DFT results

orthorhombic NbVAu [Fmm2, #42]
functional: r²SCAN
plasma energy: 4.16 eV
√⟨v_F²⟩: 4.10 ×10⁵ m/s
interconnect figure of merit ρλ: 13.1 ×10⁻¹⁶ Ω m²
minimum plasma frequency: 3.70 eV
largest principal value of ω_p: 4.53 eV
resistivity × MFP along the best axis: 11.3 ×10⁻¹⁶ Ω m²

orthorhombic AlInN₂ (110) [wurtzite (10-10)]/TiO₂ (101) [P4₂/mnm] junction
functional: r2SCAN+rVV10
ideal work of separation: 1.16 J m⁻²
shortest nearest-neighbour distance across the interface: 1.76 Å
dipole potential step across the interface: 0.0699 eV

trigonal In₂GaPAs₂ [P3m1, #156]
functional: GGA-PBEsol
lowest zone-centre optic mode frequency (negative when imaginary): 43.99 cm^-1
Tr(κ_L)/3 at 300 K: 19.11 W/m-K
phonon thermal conductivity κ_ph in the plane normal to c at 300 K: 19.57 W/m-K
κ_L along the c axis at 300 K: 18.20 W/m-K
directionally averaged lattice thermal conductivity at 300 K without isotope scattering: 19.22 W/m-K

PuPt2GeH [Cmcm]
functional: r²SCAN
shortest Pt–H distance: 1.77 Å
shortest Pt–Ge distance: 2.52 Å
shortest Pu–H distance: 2.77 Å

trigonal K₂LiRuH₆ [P3̄m1, #164]
functional: the RPA on a reaction (on r2SCAN's orbitals, with some energies from r2SCAN)
remark: from its rivals
average energy to remove all H₂ in the random phase approximation: 1.01 eV per molecule

orthorhombic MoP₂O₈ [P2₁2₁2, #18]
functional: r2SCAN and r2SCAN+rVV10
ε(0): 6.4

tetragonal ZrVSb [I4/mmm, #139]
functional: r²SCAN
absolute value of the spin moment μ_S at the V site (SOC included): 1.61 μB

Cs2LiLuBi2 [Ibam]
functional: r2SCAN+rVV10
cell volume per atom: 39.6 Å^3/atom

triclinic C₁₂H₉Ag₃As₂N₂O₁₂ [P1̄, #2]
functional: r2SCAN+rVV10
C44: 17.6 GPa
C55: 3.1 GPa
C66: 6.2 GPa
C14: -0.9 GPa
C15: -0.1 GPa
C16: -1.1 GPa

orthorhombic ordered K₀.₅Li₀.₅CuCl₂ [I222, #23], (001) facet, 16.0 Å thick film
functional: GGA-PBEsol
surface ionization potential: 5.30 eV

monoclinic Mg₃Ga₂Br₈ [C2/m, #12]
functional: HSE06
calculated band gap E_g: 4.03 eV

hexagonal CrAl₅ [P6₃22, #182]
functional: PET-OMAD-S (machine-learned potential)
compression modulus: 103 GPa

monoclinic Li₃CeY₂Te₆ [C2/m, #12]
functional: r2SCAN+rVV10
magnetization: 0.033 T

Rb2Ba2US6 [C2/m]
functional: r2SCAN + SOC
magnitude of the valence-band spin splitting: 0.00 meV
coefficient α of the SOC-induced valence-band spin splitting: 0.00 eV Å
conduction band spin-splitting energy: 0.00 meV
spin-splitting parameter α of the conduction band: 0.00 eV Å

tetragonal La₂CuGa [P4/mmm, #123]
functional: r²SCAN
principal EFG component V_zz at the La site: -2.43 ×10²¹ V/m²
(V_xx − V_yy)/V_zz at the La site: 0.00
La NQCC (absolute value): 12.1 MHz
highest-frequency La NQR line: 2.60 MHz
principal EFG component V_zz at the Cu site: -0.24 ×10²¹ V/m²
(V_xx − V_yy)/V_zz at the Cu site: 0.00

tetragonal Li₂CaSiO₄ (lithium calcium orthosilicate) [I4̄2m, #121], n-type conduction
functional: r2SCAN + SOC
S at carrier concentration 1e+18 cm⁻³ and T = 300 K: -407 uV/K
S at carrier concentration 1e+19 cm⁻³ and T = 300 K: -216 uV/K
S at carrier concentration 1e+20 cm⁻³ and T = 300 K: -70 uV/K